DFT results

According to PBEsol, the (100) surface of δ-FeAl3Si2 (Pbcn, #60) (no spin) has a surface energy of 1.53 J/m2.
At the r2SCAN+rVV10 level, the (10-1) surface of realgar (tetraarsenic tetrasulfide) shows a surface energy of 0.18 J/m2.
According to r2SCAN, the (11-22) surface of Ca1 O6 Te1 Ti1 (P312, #149) (top layer O, then 2 O) has a surface energy of 1.01 J/m2.
According to PBEsol, the (10-11) surface of Rh6 Ta7 (R-3m, #166) (13.3 Å film) has a surface energy of 2.93 J/m2.